Calculations on KBr (space group Pm-3m) with r²SCAN+rVV10 shifted to the HSE06 gap yield a direct absorption onset at α = 10 μm⁻¹ of 6.34 eV, a direct optical absorption coefficient α at λ = 589 nm of 0.00 per μm and a maximum theoretical PV efficiency for a 0.5-micrometer-thick absorber (direct absorption only) of 0.0 %.